Calculated properties

Formula & Space group & System & Functional & Remark & Result & lab value \\
\hline
AgHg2BS4 & Pmn21 & Ag on Hg's site & r2SCAN with HSE06 band edges & - & charge-state transition level (1-/1+) referenced to the VBM 0.37 eV; charge-state transition level (1-/1+) under the CBM 1.27 eV & - \\
4H-SiC & P63mc & Li at the Si position (LiSi), site 2a: 0 0 0 & DFT-HSE06 & - & charge-state transition level (3-/2-) referenced to the VBM 2.06 eV; charge-state transition level (3-/2-) under the CBM 1.08 eV & - \\
monoclinic wolframite ScNbO4 & - & Sc self-interstitial (Sc(i)) & r2SCAN with HSE06 band edges & - & charge-state transition level (2+/3+) referenced to the VBM 3.65 eV; charge-state transition level (2+/3+) under the CBM 1.48 eV; charge-state transition level (1+/2+) referenced to the VBM 4.02 eV; charge-state transition level (1+/2+) under the CBM 1.11 eV; charge-state transition level (0/1+) referenced to the VBM 4.32 eV; charge-state transition level (0/1+) under the CBM 0.81 eV & - \\
SrZr(PO4)2 & P-1 & N on O's site, site 2i at 0.19 0.42 0.97 & DFT-HSE06 & - & charge-state transition level (2+/3+) referenced to the VBM 0.46 eV; charge-state transition level (2+/3+) under the CBM 5.63 eV; charge-state transition level (1-/0) referenced to the VBM 2.08 eV; charge-state transition level (1-/0) under the CBM 4.01 eV & - \\
WSb2O6 & P-1 & Sb self-interstitial (Sb(i)) & DFT-HSE06 & - & charge-state transition level (3+/5+) referenced to the VBM 0.85 eV; charge-state transition level (3+/5+) under the CBM 1.59 eV & - \\
MgSiAsP & I212121 & Mg vacancy & r2SCAN with HSE06 band edges & further charges may be stable & charge-state transition level (2-/1-) referenced to the VBM 0.70 eV; charge-state transition level (2-/1-) under the CBM 1.20 eV & - \\
ZnS & P3m1 & P at the S position (PS), site 1a: 0 0 0.09 & DFT-HSE06 & - & charge-state transition level (0/1+) referenced to the VBM 0.34 eV; charge-state transition level (0/1+) under the CBM 3.04 eV; charge-state transition level (1-/0) referenced to the VBM 0.93 eV; charge-state transition level (1-/0) under the CBM 2.46 eV & ZnS (phase not stated): defect level above the valence band = 550 meV (for P, acceptor) \\
zinc-blende GaP & F-43m & Si-O pair (SiGa–OP) & DFT-r2SCAN & - & charge-state transition level (0/2+) referenced to the VBM 0.62 eV & - \\
YSnF7 & P21/c & S at the F position (SF), Wyckoff position 4e at (0.02, 0.74, 0.95) & r2SCAN with HSE06 band edges & further charges may be stable & charge-state transition level (1-/0) referenced to the VBM 4.96 eV; charge-state transition level (1-/0) under the CBM 2.71 eV & - \\
Bi3Al5O12 & Ia-3d & interstitial Al & DFT-HSE06 & - & charge-state transition level (1+/3+) referenced to the VBM 3.03 eV; charge-state transition level (1+/3+) under the CBM 1.33 eV & - \\
a-HfO2 & - & Fe interstitial (Fe(i)), site-to-site average & DFT-r2SCAN & the same calculation in HSE06 failed its lab check; a learned potential made the glass & charge-state transition level (3+/4+) referenced to the VBM 0.10 eV; charge-state transition level (2+/3+) referenced to the VBM 1.42 eV; charge-state transition level (1+/2+) referenced to the VBM 2.91 eV; charge-state transition level (0/1+) referenced to the VBM 3.76 eV & - \\
Sr(OH)2 & Pnma & Na at the Sr position (NaSr) & r2SCAN with HSE06 band edges & further charges may be stable & charge-state transition level (1-/0) referenced to the VBM 1.76 eV; charge-state transition level (1-/0) under the CBM 4.16 eV & - \\
Ba2MgGa2P4 & C2/m & Gd at the Ba position (GdBa) & r2SCAN with HSE06 band edges & 4f levels left out & charge-state transition level (0/1+) referenced to the VBM 0.90 eV; charge-state transition level (0/1+) under the CBM 0.01 eV & - \\
Cu2CdSiSeS3 & Cm & H interstitial (H(i)) & r2SCAN with HSE06 band edges & further charges may be stable & charge-state transition level (1-/1+) referenced to the VBM 1.14 eV; charge-state transition level (1-/1+) under the CBM 0.95 eV & - \\
corundum (Al2O3) & - & vacancy-Zn pair (VO–ZnAl) & DFT-r2SCAN & - & charge-state transition level (1+/2+) referenced to the VBM -0.03 eV; charge-state transition level (0/1+) referenced to the VBM 2.95 eV; charge-state transition level (1-/0) referenced to the VBM 3.18 eV & - \\
Sr2VN3 & C2/c & S on N's site, site 8f at 0.22 0.34 0.37 & DFT-HSE06 & further charges may be stable & charge-state transition level (0/1+) referenced to the VBM 1.89 eV; charge-state transition level (0/1+) under the CBM 0.64 eV & - \\